With r²SCAN, we obtain for CaAg<sub>8</sub>Zn<sub>2</sub> (space group No. 12) a spectral reflectance R(λ) at 450 nm of 76 %, a spectral reflectance R(λ) at 550 nm of 77 %, a spectral reflectance R(λ) at 633 nm of 76 % and a spectral reflectance R(λ) at 650 nm of 76 %. Calculations on SrCa<sub>8</sub>Ir<sub>2</sub> (space group No. 12) with r²SCAN yield a spectral reflectance R(λ) at 450 nm of 48 %, a spectral reflectance R(λ) at 550 nm of 51 %, a spectral reflectance R(λ) at 633 nm of 55 % and a spectral reflectance R(λ) at 650 nm of 56 %. Calculations on Sc<sub>2</sub>Pd<sub>3</sub>Au<sub>2</sub> (space group No. 12) with r²SCAN yield a spectral reflectance R(λ) at 450 nm of 46 %, a spectral reflectance R(λ) at 550 nm of 46 %, a spectral reflectance R(λ) at 633 nm of 47 % and a spectral reflectance R(λ) at 650 nm of 47 %. With r²SCAN, we obtain for ZrTiN2 (space group I41/amd) a spectral reflectance R(λ) at 450 nm of 33 %, a spectral reflectance R(λ) at 550 nm of 64 %, a spectral reflectance R(λ) at 633 nm of 86 % and a spectral reflectance R(λ) at 650 nm of 88 %. With r²SCAN, we obtain for Au<sub>2</sub>GaBi (space group No. 166) a spectral reflectance R(λ) at 450 nm of 72 %, a spectral reflectance R(λ) at 550 nm of 72 %, a spectral reflectance R(λ) at 633 nm of 79 % and a spectral reflectance R(λ) at 650 nm of 79 %. Calculations on ThCrB4 (space group Pbam) with r²SCAN yield a spectral reflectance R(λ) at 450 nm of 41 %, a spectral reflectance R(λ) at 550 nm of 44 %, a spectral reflectance R(λ) at 633 nm of 44 % and a spectral reflectance R(λ) at 650 nm of 44 %. Calculations on WCrPt<sub>6</sub> (space group No. 123) with r²SCAN yield a spectral reflectance R(λ) at 450 nm of 63 %, a spectral reflectance R(λ) at 550 nm of 60 %, a spectral reflectance R(λ) at 633 nm of 60 % and a spectral reflectance R(λ) at 650 nm of 60 %. Calculations on ordered Sr<sub>0.5</sub>Ca<sub>0.5</sub>Sb<sub>2</sub> (space group No. 6) with r2SCAN+rVV10 yield a spectral reflectance R(λ) at 450 nm of 52 %, a spectral reflectance R(λ) at 550 nm of 54 %, a spectral reflectance R(λ) at 633 nm of 51 % and a spectral reflectance R(λ) at 650 nm of 50 %. Calculations on SrIr<sub>4</sub>Ga<sub>6</sub> (space group No. 187) with r²SCAN yield a spectral reflectance R(λ) at 450 nm of 57 %, a spectral reflectance R(λ) at 550 nm of 59 %, a spectral reflectance R(λ) at 633 nm of 61 % and a spectral reflectance R(λ) at 650 nm of 61 %. Calculations on Sr3Ga2Ge3 (space group Cmcm) with r²SCAN yield a spectral reflectance R(λ) at 450 nm of 51 %, a spectral reflectance R(λ) at 550 nm of 47 %, a spectral reflectance R(λ) at 633 nm of 45 % and a spectral reflectance R(λ) at 650 nm of 44 %. Calculations on Zr<sub>3</sub>TaC<sub>2</sub>N<sub>2</sub> (space group No. 166) with r²SCAN yield a spectral reflectance R(λ) at 450 nm of 15 %, a spectral reflectance R(λ) at 550 nm of 55 %, a spectral reflectance R(λ) at 633 nm of 78 % and a spectral reflectance R(λ) at 650 nm of 81 %. With r²SCAN, we obtain for La<sub>4</sub>RhAg<sub>3</sub> (space group No. 123) a spectral reflectance R(λ) at 450 nm of 46 %, a spectral reflectance R(λ) at 550 nm of 53 %, a spectral reflectance R(λ) at 633 nm of 45 % and a spectral reflectance R(λ) at 650 nm of 45 %. Calculations on Zr<sub>6</sub>ZnTe<sub>2</sub> (space group No. 189) with r²SCAN yield a spectral reflectance R(λ) at 450 nm of 48 %, a spectral reflectance R(λ) at 550 nm of 55 %, a spectral reflectance R(λ) at 633 nm of 55 % and a spectral reflectance R(λ) at 650 nm of 55 %. Calculations on Ca<sub>2</sub>CoRu<sub>3</sub>Si<sub>4</sub> (space group No. 115) with r²SCAN yield a spectral reflectance R(λ) at 450 nm of 41 %, a spectral reflectance R(λ) at 550 nm of 47 %, a spectral reflectance R(λ) at 633 nm of 46 % and a spectral reflectance R(λ) at 650 nm of 46 %. With r²SCAN, we obtain for HoCoC<sub>2</sub> (space group No. 38) a spectral reflectance R(λ) at 450 nm of 40 %, a spectral reflectance R(λ) at 550 nm of 33 %, a spectral reflectance R(λ) at 633 nm of 37 % and a spectral reflectance R(λ) at 650 nm of 39 %. With r²SCAN, we obtain for RhCu<sub>4</sub>Zn<sub>5</sub> (space group No. 123) a spectral reflectance R(λ) at 450 nm of 57 %, a spectral reflectance R(λ) at 550 nm of 64 %, a spectral reflectance R(λ) at 633 nm of 77 % and a spectral reflectance R(λ) at 650 nm of 78 %. Calculations on Y2PdCu3 (space group Fmmm) with r²SCAN yield a spectral reflectance R(λ) at 450 nm of 47 %, a spectral reflectance R(λ) at 550 nm of 48 %, a spectral reflectance R(λ) at 633 nm of 68 % and a spectral reflectance R(λ) at 650 nm of 70 %. Calculations on Sc<sub>3</sub>Ru<sub>2</sub>PdGa<sub>3</sub> (space group No. 189) with r²SCAN yield a spectral reflectance R(λ) at 450 nm of 52 %, a spectral reflectance R(λ) at 550 nm of 51 %, a spectral reflectance R(λ) at 633 nm of 47 % and a spectral reflectance R(λ) at 650 nm of 48 %. With r²SCAN, we obtain for SrZnAl (space group C2/m) a spectral reflectance R(λ) at 450 nm of 53 %, a spectral reflectance R(λ) at 550 nm of 62 %, a spectral reflectance R(λ) at 633 nm of 58 % and a spectral reflectance R(λ) at 650 nm of 57 %. Calculations on TiPd<sub>6</sub>Au (space group No. 123) with r²SCAN yield a spectral reflectance R(λ) at 450 nm of 67 %, a spectral reflectance R(λ) at 550 nm of 68 %, a spectral reflectance R(λ) at 633 nm of 69 % and a spectral reflectance R(λ) at 650 nm of 68 %. Calculations on SrCuGa (space group No. 189) with r²SCAN yield a spectral reflectance R(λ) at 450 nm of 54 %, a spectral reflectance R(λ) at 550 nm of 56 %, a spectral reflectance R(λ) at 633 nm of 60 % and a spectral reflectance R(λ) at 650 nm of 60 %. Calculations on Sr<sub>2</sub>Pd<sub>3</sub>ZnGa<sub>4</sub> (space group No. 115) with r²SCAN yield a spectral reflectance R(λ) at 450 nm of 62 %, a spectral reflectance R(λ) at 550 nm of 71 %, a spectral reflectance R(λ) at 633 nm of 67 % and a spectral reflectance R(λ) at 650 nm of 69 %. Calculations on Ru<sub>3</sub>Rh<sub>5</sub> (space group No. 25) with r²SCAN yield a spectral reflectance R(λ) at 450 nm of 74 %, a spectral reflectance R(λ) at 550 nm of 74 %, a spectral reflectance R(λ) at 633 nm of 73 % and a spectral reflectance R(λ) at 650 nm of 73 %. With r²SCAN, we obtain for Mg2Pt3Au3 (space group Pmmm) a spectral reflectance R(λ) at 450 nm of 61 %, a spectral reflectance R(λ) at 550 nm of 64 %, a spectral reflectance R(λ) at 633 nm of 61 % and a spectral reflectance R(λ) at 650 nm of 62 %.